First-principles data

[DFT-r2SCAN] Ba2Mo3As3 (space group P-6m2): electrons per atom (filled shells, Ba 5p) = 6.0, band centre from the Fermi level (filled shells, Ba 5p) = -14.30 eV, electrons per atom (filled shells, Mo 4d) = 5.2, band centre from the Fermi level (filled shells, Mo 4d) = -2.70 eV, electrons per atom (filled shells, As 4s) = 1.7, band centre from the Fermi level (filled shells, As 4s) = -11.01 eV
[DFT-r2SCAN] Ta2Ni3S8 (space group #55), (110) facet, no spin: surface ionization energy = 5.69 eV